Calculated properties

* Hf2ReIr in Fm-3m, (211) surface: r2SCAN specific surface energy 2.97 J/m2